Computed values

We ran r2SCAN+rVV10 on Fr5H6K (space group #12) and found that its potassium electric field gradient (Vzz) is 0.26 ×10²¹ V/m², its EFG asymmetry parameter η at the K site is 0.49, its abs(CQ) for K is 0.385 MHz and its highest K NQR frequency is 0.200 MHz.